DFT results

| formula | space group | system | functional | remark | result |
|---|---|---|---|---|---|
| Rb4Pu3ZrSe8 | R-3m | - | r2SCAN+rVV10 | - | total DOS at the Fermi energy calculated with SOC 0.86 per eV per atom |
| Nb₆PdAu | Cmmm | - | r²SCAN | - | mean Bader atomic volume of niobium 16.3 Å3; mean Bader atomic volume of palladium 19.6 Å3; mean Bader atomic volume of gold 22.1 Å3 |
| PdSe₂ (001)/rhombohedral GeTe (112̄0) interface | - | - | r2SCAN+rVV10 | - | work per unit area to separate the interface into two free surfaces 0.35 J/m^2; shortest distance across the interface 3.05 Å; interface dipole potential 0.15 eV |
| Sr₂Pt₂Zn₁₅ | R3̄m | - | r²SCAN | - | unscreened Drude plasma energy 3.99 eV; lowest principal unscreened plasma frequency 3.56 eV; lowest plasmon frequency 12.25 eV; plasmonic FOM (−Re ε/Im ε) at 633 nm 0.79; absorptance averaged over the solar spectrum in the opaque limit 26 %; daylight transmission at 10 nm thickness 24 % |
| ferrous chloride (FeCl₂) | - | atomically thin sheet | r2SCAN+rVV10 | - | DOS near E_F (about ±0.2 eV) 0.721 states/eV per atom; spin polarization ratio near the Fermi energy -100 %; maximum spin magnetic moment on a single atom 3.611 μB |
| BaSrZnS₃ | Pnma | - | r2SCAN+rVV10 | - | modulus of rigidity 30.6 GPa; Young's modulus E 77.1 GPa; Poisson's coefficient ν 0.26; mass density 4.31 g/cm³; B 53.0 GPa; universal anisotropy index (5G_V/G_R + K_V/K_R − 6) 0.08 |
| Nb₃Mo₂ | I4/mmm | - | r²SCAN | - | density of electronic states at ε_F 0.63 per eV per atom |
| CaGaSn | P6₃/mmc | - | r2SCAN with spin–orbit coupling | The undoped crystal's own electrons and holes change the coefficient by 10 μV/K or more up to 10²⁰ per cm³ at 300 K, up to 10²⁰ at 600 K and up to 10²¹ at 900 K, and the second set's often at heavier doping and lower temperature too. Those values, of which some even have their sign reversed, hang on the overlap, and on giving electrons and holes the same relaxation time. r2SCAN can close a real gap. HSE06 gives these bands no gap | Seebeck coefficient along a at zero doping and T = 300 K -15 μV/K; Seebeck coefficient along a at zero doping and T = 600 K -31 μV/K; Seebeck coefficient along a at zero doping and T = 900 K -42 μV/K; Seebeck coefficient S_c of the undoped material at 900 K -28 μV/K |
| Sc₃Si₄Bi₃ | P6₃/mmc | - | r2SCAN+rVV10 | - | mass density 6.41 g/cm³; energy above the convex hull of competing phases 388 meV atom⁻¹; atomization energy per atom 4.10 eV/atom; N(E_F) 0.71 per eV per atom |
| Sb₂SeS₂ | R3̄m | mobile electrons | r2SCAN with spin–orbit coupling | The undoped crystal's own electrons and holes change the coefficient by 10 μV/K or more up to 10¹⁸ per cm³ at 600 K and up to 10¹⁹ at 900 K, and the second set's often at heavier doping and lower temperature too. Those values hang on the gap, and on giving electrons and holes the same relaxation time. r2SCAN usually makes a gap too narrow. HSE06 gives these bands a gap of 0.76 eV | peak τ-scaled power factor σS²/τ at room temperature 13 ×10¹⁰ W/(m K² s); peak τ-scaled power factor σS²/τ at 600 K 36 ×10¹⁰ W/(m K² s); peak τ-scaled power factor σS²/τ at 900 K 56 ×10¹⁰ W/(m K² s) |
| Ti₅Nb₂Mn₉Zn₂ | P1 | - | r²SCAN | - | mass density 6.50 g/cm³; atomization energy per atom 3.85 eV/atom; N(E_F) 0.78 per eV per atom |
| HfRh₄Zn₂In | P4/mmm | - | r²SCAN | - | real part ε_1 of the complex permittivity for 633 nm light 4.6; imaginary dielectric function ε_2(633 nm) 21 |
| LiBa4Bi3O12 | Im-3m | +2% uniaxial strain along [111], other dimensions held | MACE-MPA-0 (machine-learned potential) | - | energy relative to the unstrained structure 2.780 meV atom⁻¹; uniaxial stress (+ tensile, − compressive) 2.717 GPa |
| CaCoN | P4₂/mmc | at 600 kelvin | r²SCAN | - | third- to second-order force ratio F_3/F_2 in percent at classical thermal displacements 23; 100 × τ_4ph⁻¹/τ_total⁻¹ for heat-carrying modes 12; percentage contribution of tunneling to thermal conductivity 4 |
| Sc₂PtAl | P4/mmm | - | r²SCAN | - | occupation n_3d per Sc atom 1.9; normalized first moment of the occupied Sc 3d projected density of states about E_F -2.50 eV; occupation n_5d per Pt atom 9.0; normalized first moment of the occupied Pt 5d projected density of states about E_F -3.91 eV; occupation n_3p per Al atom 2.5; normalized first moment of the occupied Al 3p projected density of states about E_F -2.75 eV |
| Zr₁₂Co₆Sb | Im3̄ | - | r²SCAN | - | mean-field ordering temperature 14 K; Curie–Weiss temperature 14 K; energy width of the spin-wave spectrum 81 meV |